DFT results

Ba3Rh4Si16 (I4/mmm) by DFT-r2SCAN -> mean Bader charge (Ba) 1.23 e, mean Bader charge (Rh) -1.36 e, mean Bader charge (Si) 0.11 e
orthorhombic cobalt palladium telluride (CoPd$_2$Te$_2$) (Ibam), double counting: fixed, bands: r2scan, kelvin: 600 by r2SCAN+DMFT at 600 K with a fixed double counting -> magnetic ions' share of the states at the poorer edge of the gap by DMFT, taken as 0 if there is no gap or a wide band sets it 0.00 %
triclinic C$_{12}$H$_{12}$F$_6$N$_4$Si (P-1) by r2SCAN+rVV10 -> gap slope with pressure -63.8 meV/GPa, computed gap slope with log volume 1.47 eV, computed least direct gap slope with log volume 2.00 eV, hydrostatic bulk modulus 23.1 GPa
monoclinic Mg$_2$Hg$_4$Te$_5$Se (Cm) by DFT-PBEsol -> transverse speed of sound in a polycrystal 1.408 km/s, elastic Debye temperature 147.2 K
orthorhombic NbAsS (Immm) by DFT-r2SCAN -> lowest optical phonon at the zone centre (negative if imaginary) 39.90 cm⁻¹
trigonal FrAgGeF$_6$ (P312) by DFT-r2SCAN -> energy above hull 23 meV/atom, density 4.60 g/cm³, formation energy with spin-orbit coupling -2.491 eV/atom
monoclinic Mn$_3$OF$_5$ (C2/m) by DFT-HSE06 -> computed least direct gap 2.49 eV
LiBiMgO4 (Imma) by r2SCAN shifted to the HSE06 gap -> refractive index at 589 nm (along a) 1.96, refractive index at 589 nm (along b) 2.04, refractive index at 589 nm (along c) 2.14